Calculated properties

Crystal, Symmetry, System, Functional, Remark, Surface energy γ [J m⁻²]
monoclinic Pb₂TiOF₆, C2/m, (110) face, r²SCAN, perhaps lowered by a distortion, 0.3
rhombohedral Fe₂Ir₃, R3̄m, "(101̄1) face, 4.6 Å thick layer", PET-OMat-S (machine-learned potential), -, 2.5
double perovskite Ba₂NiMoO₆, Fm3̄m, (111) face, r2SCAN+U+rVV10, -, 1.3
orthorhombic CrMnB₂, Amm2, (111) face, r²SCAN, -, 2.7
triclinic Te₂Se₄, P1̄, (010) face, r2SCAN+rVV10, -, 0.2
orthorhombic Pt₄Si, Cmmm, (111) face, LDA, -, 2.0
tetragonal ordered Cd₀.₈Zn₀.₂O, I4̄, (132) face, r²SCAN, -, 0.9
orthorhombic Zr₃O, Imma, (101) face, r²SCAN, -, 1.9
orthorhombic barium sulphate, Pnma, (001) face, r²SCAN, -, 0.4
orthorhombic NbWB₂, Amm2, (013) face, r²SCAN, -, 3.0
MnFe2IrB2, I41md, (001) surface, r²SCAN, -, 2.4
monoclinic Cu₂Mn₃O₈, C2/m, "(311̄) face, terminated by O over MnO₂", r2SCAN+U, -, 1.0
hexagonal LaMg₆Zn₄, P6̄m2, (213̄0) face, r²SCAN, -, 1.0
ZnTiN2, P3m1, (10-11) surface, r²SCAN, may be polar, 1.5
monoclinic KLa₄InTe₄, P2/m, (103̄) face, r2SCAN+rVV10, -, 0.6
orthorhombic TiCoNi₂Al₂, Cmmm, "(010) face, 18.6 Å thick layer", HSE, doubtful: it includes the strain energy of another functional's geometry, 1.4
BaSr3Ti2Tc2O12, P4/mmm, (110) surface, r²SCAN, -, 1.3
triclinic Ag₃Br₂Cl₂, P1̄, "(110) face, 9.2 Å thick layer", mBEEF, doubtful: it includes the strain energy of another functional's geometry, 0.1
orthorhombic ordered Cd₀.₅Zn₀.₅S, Pna2₁, "(100) face, 10.2 Å thick layer", GGA-PBEsol, -, 0.4
tetragonal Ag₂Cu₅, I4/mmm, "(101) face, 8.2 Å thick layer", HSE12s, doubtful: it includes the strain energy of another functional's geometry, 1.2
hexagonal La₃RhPt₂In₃, P6̄2m, "(101̄0) face, 19.9 Å thick layer", HSE, doubtful: it includes the strain energy of another functional's geometry, 1.1
orthorhombic HoFeCo, Imma, (103) face, r²SCAN, -, 1.7
Nb3N2, Immm, (001) surface, r²SCAN, -, 2.0
tetragonal CsLiCdTe₂, I4̄m2, "(100) face, 6.9 Å thick layer", HSE, -, 0.4